DFT results

When Sm2Mn3Sb4S12 (P-1) is calculated with r²SCAN, the mean field temperature without 4f moments is 203 K, the Curie Weiss temperature without 4f moments is -214 K, the magnon bandwidth is 21 meV and the fastest magnon speed is 8.0 km/s.